Simulation summary

* Mo3Te4Se2 (P3m1, no. 156): r²SCAN+rVV10 E(VB) − E(VB−1) 0.10 eV